First-principles data

compound, symmetry, measured, functional, result
Dy2O3, Ia-3, -, r²SCAN, average linear TEC at T = 1000 K 7.8 ppm/°C; average linear TEC at T = 1300 K 7.9 ppm/°C
orthorhombic bismuth metasilicate, Cmc21, -, r²SCAN, average linear TEC at T = 1000 K 7.3 ppm/°C; average linear TEC at T = 1300 K 7.4 ppm/°C
InLa3NiS7, P63, -, r²SCAN, average linear TEC at T = 100 K 5.4 ppm/°C; average linear TEC at T = 200 K 8.4 ppm/°C; average linear TEC at T = 300 K 9.2 ppm/°C; average linear TEC at T = 400 K 9.6 ppm/°C; average linear TEC at T = 500 K 9.7 ppm/°C; average linear TEC at T = 700 K 9.9 ppm/°C
orthorhombic ditungsten carbide, -, linear thermal expansion coefficient = 5.8 10⁻⁶/K (orthorhombic), r²SCAN, average linear TEC at T = 100 K 3.2 ppm/°C; average linear TEC at T = 200 K 4.4 ppm/°C; average linear TEC at T = 300 K 5.1 ppm/°C; average linear TEC at T = 400 K 5.5 ppm/°C; average linear TEC at T = 500 K 5.7 ppm/°C; average linear TEC at T = 700 K 6.0 ppm/°C
FeSbTi, F-43m, -, r²SCAN, average linear TEC at T = 100 K 6.0 ppm/°C; average linear TEC at T = 200 K 9.2 ppm/°C; average linear TEC at T = 300 K 10.0 ppm/°C; average linear TEC at T = 400 K 10.4 ppm/°C; average linear TEC at T = 500 K 10.5 ppm/°C; average linear TEC at T = 700 K 10.7 ppm/°C
chalcopyrite magnesium silicon phosphide, -, -, r²SCAN, average linear TEC at T = 1000 K 5.2 ppm/°C; average linear TEC at T = 1300 K 5.3 ppm/°C
low-temperature Ir2LaSi2, -, -, r²SCAN, average linear TEC at T = 1000 K 7.9 ppm/°C; average linear TEC at T = 1300 K 7.9 ppm/°C
ordered Sc0.25Al0.75N, Cm, -, r²SCAN, average linear TEC at T = 200 K 1.8 ppm/°C; average linear TEC at T = 300 K 3.3 ppm/°C; average linear TEC at T = 400 K 4.3 ppm/°C; average linear TEC at T = 500 K 4.8 ppm/°C; average linear TEC at T = 700 K 5.4 ppm/°C; average linear TEC at T = 1000 K 5.7 ppm/°C
D022 vanadium trialuminide, -, -, r²SCAN, average linear TEC at T = 100 K 3.4 ppm/°C; average linear TEC at T = 200 K 7.7 ppm/°C; average linear TEC at T = 300 K 9.3 ppm/°C; average linear TEC at T = 400 K 10.0 ppm/°C; average linear TEC at T = 500 K 10.3 ppm/°C; average linear TEC at T = 700 K 10.7 ppm/°C
A15 IrV3, Pm-3n, -, r²SCAN, average linear TEC at T = 1000 K 6.7 ppm/°C; average linear TEC at T = 1300 K 6.8 ppm/°C